formula	symmetry	method	result
La2Zn3Ga4Sn	P-4m2	DFT-r2SCAN	unit cell volume 206.2 Å³; number of formula units Z 1
HfZrBa2O6	No. 123	DFT-PBEsol	unit cell volume 145.3 Å³; number of formula units Z 1
MgLi2Cl4	No. 65	DFT-r2SCAN	unit cell volume (Z = 2) 273.3 Å³
BiAsSb2S3Te3	No. 6	r²SCAN+D3(BJ)	unit cell volume (10 atoms) 281.9 Å³
Ca2N2Br	C2/c	PET-MAD-S 1.6 (machine-learned potential)	unit cell volume 363.6 Å³; number of formula units Z 4
GaSc3B2N6	Cm	DFT-PBE	unit cell volume 278.4 Å³; number of atoms in the cell 24
In8As7Sb	I-42m	DFT-PBEsol	unit cell volume 928.1 Å³; number of formula units Z 2
W2NiPt3	Pmmn	DFT-r2SCAN	unit cell volume (24 atoms) 346.8 Å³
Fe3Se4	C2/m	DFT-PBEsol	unit cell volume (14 atoms) 213.6 Å³
Fe2PdPt	No. 12	MACE-MPA-0 (machine-learned potential)	unit cell volume (Z = 2) 113.3 Å³
Zn4RbP3	No. 166	MACE-MPA-0 (machine-learned potential)	unit cell volume (hexagonal axes) 512.7 Å³; number of atoms in the cell 24
ZrTiC	No. 156	DFT-HSE06	unit cell volume (Z = 1) 45.65 Å³; volume per atom 15.22 Å³
V2Se5	No. 59	HSE06+D3	unit cell volume 411.4 Å³; number of atoms in the cell 14
sodium hexafluoroarsenate (NaAsF6)	No. 225	PET-MAD-S 1.6 (machine-learned potential)	unit cell volume (Z = 4) 509.0 Å³
Ca2Ni3Si2	Pmma	DFT-r2SCAN	unit cell volume 240.8 Å³; number of atoms in the cell 14
MgCdO2	No. 194	MS2	unit cell volume 126.4 Å³; number of formula units Z 2; volume per atom 15.80 Å³
BeZn3Te4	P-4m2	DFT-PBEsol	unit cell volume (8 atoms) 211.6 Å³
La2V2C3	C2/m	GAM	unit cell volume 226.5 Å³; number of formula units Z 2; volume per atom 16.18 Å³
AgLa	No. 62	DFT-r2SCAN	unit cell volume (8 atoms) 229.0 Å³; volume per atom 28.62 Å³
Cd2CaSbBr3	No. 123	DFT (LDA)	unit cell volume 196.2 Å³; number of formula units Z 1; volume per atom 28.03 Å³
HfCdCs2O4	No. 10	DFT-r2SCAN	unit cell volume 139.0 Å³; number of formula units Z 1; volume per atom 17.38 Å³
Ti3Fe4Ga	P4/mmm	MACE-MPA-0 (machine-learned potential)	unit cell volume (8 atoms) 101.7 Å³
Ni3Ir2CoGeSi5	No. 25	MACE-MPA-0 (machine-learned potential)	unit cell volume 150.5 Å³; number of formula units Z 1; volume per atom 12.55 Å³
MnSnGeO6	P42nm	r²SCAN+U	unit cell volume 183.8 Å³; number of atoms in the cell 18